Computed values

CsRb2Np3O12 (R-3m, rhombohedral) by DFT (r2SCAN) -> Rb NQCC (absolute value) 6.65 MHz, highest-frequency Rb NQR line 3.32 MHz, main component V_zz of the EFG tensor at Np 115 ×10²¹ V/m², asymmetry parameter η of the Np EFG tensor 0.17
Cs2KBi2Br9 (P-3m1, trigonal) by r2SCAN+rVV10 -> K NQCC (absolute value) 0.124 MHz, highest-frequency K NQR line 0.062 MHz, main component V_zz of the EFG tensor at Bi -2.15 ×10²¹ V/m², asymmetry parameter η of the Bi EFG tensor 0.00, Bi NQCC (absolute value) 21.9 MHz, highest-frequency Bi NQR line 3.65 MHz